Computed values

Bi₆Cr₂O₁₅ in Ccc2, No. 37, (100) slab, outermost layer half a plane of O, subsurface O; r2SCAN; surface energy γ 0.6 J m-2
Fe6CoAl in P4/mmm; r2SCAN + spin-orbit coupling; hardness parameter κ 0.21; μ₀M_spin 2.14 T
PbMgSnS3 in P3m1; PBEsol; min. optical phonon freq. at Γ (imag. as negative) 55.61 cm⁻¹
ordered Sr₀.₇₅Ca₀.₂₅ in Pm3̄m, No. 221; r2SCAN; net magnetization 0.2 μB/atom
Y4C2SeS in P-6m2; r2SCAN; elastic tensor component C11 206 GPa; elastic tensor component C12 60.0 GPa; elastic tensor component C13 51.1 GPa; elastic tensor component C33 227 GPa; elastic tensor component C44 72.1 GPa
MgBeTe₂ in I4̄2d, No. 122, (101) slab, outermost layer half a plane of Te, subsurface Mg, from the bulk band edges; r2SCAN+rVV10; E_vac − E_CBM 3.7 eV
TlNiGaF₆ in P312, No. 149; PET-OMat-S (machine-learned potential); polycrystalline shear modulus in the Voigt-Reuss-Hill approximation 15.28 GPa; Hill-averaged Young's modulus 40.60 GPa; elastic constant C11 78.94 GPa; elastic constant C12 39.91 GPa; elastic constant C13 24.34 GPa; elastic constant C33 43.56 GPa
RbIn₂TiCl₆ in R3, No. 146, +1.5% biaxial (0001) strain at constant perpendicular cell length; r2SCAN; net magnetization 0.1 μB/atom